First-principles data

NbRbTe2 (P-6m2, No. 187) by r²SCAN -> Fröhlich polaron binding energy Ep (hole) 4 meV, binding energy Eb of the Frohlich electron polaron 6 meV
Mg2Si (Fm-3m) by r²SCAN -> Fröhlich polaron binding energy Ep (hole) 15 meV, binding energy Eb of the Frohlich electron polaron 11 meV